Calculated properties

Q: What does r²SCAN give for Mg₉YCa₂ [R3̄m]?
A: The unscreened free-electron (Drude) plasma energy is 4.21 eV, the unscreened plasma energy (minimum over polarisation directions) is 4.16 eV, the lowest bulk plasmon energy is 10.39 eV, the negative of the ratio of the real to the imaginary part of the permittivity at 633 nm is 0.66, the solar absorptance of an opaque sample is 27 % and the T_lum (film thickness 10 nm) is 28 %.